WVSi4 (P-1) was studied in DFT (PBEsol), where its unit-cell volume equals 77.79 Å³ and its number of formula units Z equals 1.
BaTaO3 (barium tantalum oxide) (Pm-3m) was studied in DFT (r2SCAN), where its unit-cell volume equals 68.50 Å³ and its number of formula units Z equals 1.
Within DFT (r2SCAN), TiOs3SiB (P-62m) is found to have a unit-cell volume of 225.5 Å³ and a number of atoms in the cell of 18.
Cu2CrS4 (copper chromium sulfide) (I-42m) was studied in rVV10, where its unit-cell volume equals 279.0 Å³, its number of atoms in the cell equals 14 and its volume per atom equals 19.93 Å³.
the Ir-Al compound IrAl (R-3m) was studied in MACE-MPA-0 (machine-learned potential), where its unit-cell volume (hexagonal axes, Z = 3) equals 84.71 Å³.
Within MACE-MPA-0 (machine-learned potential), AgCu3O2 (Cmce) is found to have a unit-cell volume (Z = 4) of 349.6 Å³.
Sm2Mn3Sb4S12 (C2/m) was studied in hybrid DFT (HSE06), where its unit-cell volume (42 atoms) equals 934.5 Å³.
Within MACE-MPA-0 (machine-learned potential), LiMnAs (lithium manganese arsenide) (P4/nmm) is found to have a unit-cell volume of 89.49 Å³ and a number of atoms in the cell of 6.
AlTaSe4 (aluminum tantalum selenide) (P2/m) was studied in rev-vdW-DF2, where its unit-cell volume (Z = 1) equals 139.5 Å³ and its volume per atom equals 23.25 Å³.
Within MACE-MPA-0 (machine-learned potential), the Fe-Rh-Pd compound Fe5RhPd2 (I4/mmm) is found to have a unit-cell volume (Z = 2) of 215.1 Å³.
HfTiPd2Cu2Al2 (P-4m2) was studied in DFT (r2SCAN), where its unit-cell volume equals 118.9 Å³ and its number of formula units Z equals 1.
Within PET-OMat-S (machine-learned potential), La6FeCoC8 (lanthanum iron cobalt carbide) (P-1) is found to have a unit-cell volume (16 atoms) of 274.9 Å³ and a volume per atom of 17.18 Å³.